DFT results

formula  space group  method  cell volume (Z = 2) [Å³]
SnZrBr6  C2/m  r2SCAN+D3(BJ)  527.7